Calculated properties

Formula & Space group & Case & Functional & Remark & Result \\
\hline
Mg2ScPb & P4/mmm & - & GGA-PBEsol & - & lowest optical phonon at the zone centre (negative if imaginary) 122.6 cm⁻¹ \\
NaLiIn2Se4 & I-4 & - & r²SCAN & - & lowest optical phonon at the zone centre (negative if imaginary) 57.09 cm⁻¹; mean electronic relative permittivity 5.027; long-wavelength refractive index (mean over directions) 2.242; birefringence (extraordinary less ordinary index) 0.077 \\
KGaSSe & R3m & - & r²SCAN+D3(BJ) & - & lowest optical phonon at the zone centre (negative if imaginary) 42.81 cm⁻¹ \\
Zr2N & I41/amd & under biaxial strain of +3% in the (001) plane & HSE & - & lowest optical phonon at the zone centre (negative if imaginary) 164.8 cm⁻¹ \\
D022 VAl3 & - & - & HSE & - & lowest optical phonon at the zone centre (negative if imaginary) 227.3 cm⁻¹ \\
TaNbInSi & P-3m1 & - & r²SCAN & - & lowest optical phonon at the zone centre (negative if imaginary) 73.70 cm⁻¹ \\
AgTeF6 & Fm-3m & +2.4% biaxial (111) strain at constant perpendicular cell length & HISS & - & lowest optical phonon at the zone centre (negative if imaginary) 49.63 cm⁻¹ \\
AgInSe2 & P42/m & - & AM05 & - & lowest optical phonon at the zone centre (negative if imaginary) 40.85 cm⁻¹ \\
VAu & Pmma & keeping the VPt lattice & PET-OMAD-S (machine-learned potential) & - & lowest optical phonon at the zone centre (negative if imaginary) 99.48 cm⁻¹ \\
HfIrAl & F-43m & - & r²SCAN & - & lowest optical phonon at the zone centre (negative if imaginary) 136.8 cm⁻¹ \\
Mg4HgO5 & I4/m & - & DFT-LDA & - & lowest optical phonon at the zone centre (negative if imaginary) 113.3 cm⁻¹ \\
AgNa2BiBr6 & R3 & - & r²SCAN & - & lowest optical phonon at the zone centre (negative if imaginary) 40.43 cm⁻¹; mean electronic relative permittivity 4.138; long-wavelength refractive index (mean over directions) 2.034; birefringence (extraordinary less ordinary index) 0.038 \\
Pb5SnS5Te & P3m1 & - & HISS & - & lowest optical phonon at the zone centre (negative if imaginary) 18.19 cm⁻¹ \\
Sr4O2SBr2 & C2/m & - & r²SCAN & - & lowest optical phonon at the zone centre (negative if imaginary) 36.62 cm⁻¹; mean electronic relative permittivity 3.364; long-wavelength refractive index (mean over directions) 1.834 \\
Sn2Ge3S2Se3 & R3m & uniaxial strain ε = -2.25% along [0001] & GGA-PBEsol & doubtful: it relaxed to a cell whose proportions differ from the given one's by over 8% & lowest optical phonon at the zone centre (negative if imaginary) -52.55 cm⁻¹ \\
HfPtAg2 & I4/mmm & - & HSE & - & lowest optical phonon at the zone centre (negative if imaginary) 90.31 cm⁻¹ \\